CaPd6BAs (space group F-43m) by r2SCAN meta-GGA => net moment 0.00 μB/formula unit
double perovskite Ba2MnMoO6 (space group Fm-3m) by DFT (PBEsol) (remark: other calculations of this phase find no net moment) => total spin moment 3.58 μB/formula unit
H2SeSi (space group P21/c, monoclinic) by r2SCAN+D4 => net magnetic moment 0.00 μB per formula unit
Au2Cu2O3 (space group I41/amd, tetragonal) by PBEsol+U (remark: doubtful; other calculations of this phase find no net moment) => magnetic moment 2.00 μB/formula unit
Sn2SiO4 (space group P-4m2) by r2SCAN+rVV10 => total magnetic moment 0.00 μB/formula unit
MnPt3Se8 (space group C2/m, monoclinic) by optB88-vdW (remark: another spin order may be lower) => magnetic moment 2.95 μB/formula unit
F3NbO (space group P212121, orthorhombic) by r2SCAN meta-GGA => magnetic moment 0.00 μB per formula unit
CaH6Ni2Sr (space group Amm2, orthorhombic) by r2SCAN meta-GGA => total magnetic moment 0.00 μB/formula unit
Ba2Pd3Si5 (space group Ibam, orthorhombic) by r2SCAN meta-GGA => net moment 0.00 μB/formula unit
RbMgSb (space group P4/nmm) by DFT (PBE) => net magnetic moment 0.00 μB/formula unit
KO12Sr3Ta2Ti2 (space group P4/mmm, tetragonal) by r2SCAN meta-GGA => magnetic moment 0.00 μB/formula unit
Mn2SiO4 (space group Pnma) by r2SCAN+U+rVV10 => magnetic moment 0.00 μB per formula unit
WMoCo8Al2 (space group P3m1) by r2SCAN meta-GGA (remark: another spin order may be lower) => magnetic moment 13.86 μB/formula unit
BiCs2H2In (space group Imm2, orthorhombic) by r2SCAN+rVV10 => total spin moment per formula unit 0.00 μB
Fe3Li4O8W (space group R-3m, rhombohedral) by PBE+U (remark: another spin order may be lower) => magnetic moment 4.0 μB/formula unit
FeNi2 (space group P-6m2, hexagonal) by WC (remark: another spin order may be lower) => total magnetic moment 3.78 μB per formula unit